{"compound": "Cr5B2", "space_group": "Cmmm", "method": "DFT (r2SCAN)", "magnetic moment per formula unit [μB]": 0.41}
{"compound": "Ti5V6O16", "space_group": "R-3m", "method": "r²SCAN+U", "remark": "the magnetic order is undecided", "M_tot per f.u. [μ_B]": 4.00}
{"compound": "LiFeRuO4", "space_group": "Imma", "method": "r²SCAN+U", "magnetic moment [μB per formula unit]": 3.00}
{"compound": "PrAlO3", "space_group": "R-3c", "method": "DFT (r2SCAN)", "remark": "4f moments left out", "magnetic moment [μB per formula unit]": 0.00}
{"compound": "Co2Pt7", "space_group": "Fmmm", "method": "WC", "magnetic moment per formula unit [μB]": 5.95}
{"compound": "RuGaAl", "space_group": "I4mm", "method": "r²SCAN+rVV10", "magnetic moment [μB per formula unit]": 0.00}
{"compound": "Mg2HgCd", "space_group": "Pmm2", "method": "DFT (r2SCAN)", "net moment [μB/formula unit]": 0.00}
{"compound": "Cu5Ti5Ta4NbO25", "space_group": "P21", "method": "DFT (r2SCAN)", "M_tot per f.u. [μ_B]": 0.00}
{"compound": "ScTi3Mn2Fe6", "space_group": "P3m1", "method": "DFT (r2SCAN)", "total magnetic moment per formula unit [μB]": 13.41}
{"compound": "Nb2Fe7", "space_group": "Fmmm", "method": "OFR2", "remark": "another spin order may be lower", "magnetic moment [μB/formula unit]": 12.33}
{"compound": "InFeIr2", "space_group": "Fm-3m", "method": "DFT (PBEsol)", "remark": "another spin order may be lower", "magnetic moment [μB/formula unit]": 4.30}
{"compound": "Gd3Pd3CdSn2", "space_group": "Amm2", "method": "BEEF-vdW", "remark": "another spin order may be lower", "total spin moment [μB per formula unit]": 21.40}